Simulation summary

With r2SCAN+rVV10, we obtain for Dy2CF2 (P-3m1) a largest acousto-optic figure of merit for longitudinal sound of 12.83 10⁻¹⁵ s³/kg, a largest Brillouin figure n⁷p²/ρv of 283 10⁻⁹ m² s/kg, a change of the mean refractive index with pressure of 2.94 10⁻³ per GPa and a largest stress-optic coefficient of 16.62 per TPa.
With r2SCAN+rVV10, we obtain for ordered Mg0.75Zn0.25O (Pm-3m) a largest acousto-optic figure of merit for longitudinal sound of 0.71 10⁻¹⁵ s³/kg, a largest Brillouin figure n⁷p²/ρv of 6.7 10⁻⁹ m² s/kg, a change of the mean refractive index with pressure of -1.96 10⁻³ per GPa and a largest stress-optic coefficient of 2.48 per TPa.